Computed values

Task: estimate the r2SCAN meta-GGA result for tetragonal Pt4PdMgSb in P4/mmm.
Answer: C11 246 GPa, C12 150 GPa, C13 147 GPa, C33 240 GPa, C44 79.1 GPa and C66 105 GPa

Task: estimate the r²SCAN+rVV10 result for monoclinic Bi5La6Se in C2/m.
Answer: C46 19.3 GPa

Task: estimate the r2SCAN meta-GGA result for Y6P3TeS2 in C2/m.
Answer: C11 185 GPa, C12 29.3 GPa, C13 35.4 GPa, C22 160 GPa, C23 69.0 GPa and C33 151 GPa

Task: estimate the r²SCAN+rVV10 result for monoclinic ThLaN2I in P21/m.
Answer: C46 -17.3 GPa

Task: estimate the r2SCAN meta-GGA result for monoclinic Ir4Si5 in P21/m.
Answer: C44 84.9 GPa, C55 114 GPa, C66 111 GPa, C15 -1.7 GPa, C25 9.9 GPa and C35 -0.1 GPa

Q: What does r2SCAN meta-GGA give for orthorhombic In6SrBa5 in Immm?
A: The C44 is 22.2 GPa, the C55 is 10.2 GPa and the C66 is 18.5 GPa.

Q: What does r2SCAN meta-GGA give for monoclinic Zn11IrLa in C2/m?
A: The C46 is -1.0 GPa.

Task: estimate the r²SCAN+rVV10 result for orthorhombic BiAgKRb in Amm2.
Answer: C44 3.0 GPa, C55 16.0 GPa and C66 6.4 GPa

Task: estimate the r2SCAN meta-GGA result for blödite-type Na2Cd(SO4)2·4H2O.
Answer: C44 17.3 GPa, C55 18.2 GPa, C66 23.3 GPa, C15 1.6 GPa, C25 3.4 GPa and C35 2.7 GPa

Task: estimate the r2SCAN meta-GGA result for hexagonal Mn3Zr2Si in P63/mmc.
Answer: C11 192 GPa, C12 20.5 GPa, C13 36.8 GPa, C33 210 GPa and C44 83.4 GPa

Q: What does r2SCAN meta-GGA give for Ruddlesden–Popper TiLaKO4?
A: The C11 is 202 GPa, the C12 is 56.4 GPa, the C13 is 73.5 GPa, the C33 is 128 GPa, the C44 is 35.7 GPa and the C66 is 81.6 GPa.

Q: What does r2SCAN meta-GGA give for SrHfSi2O7 in P21/c?
A: The C11 is 214 GPa, the C12 is 67.6 GPa, the C13 is 73.4 GPa, the C22 is 145 GPa, the C23 is 90.0 GPa and the C33 is 190 GPa.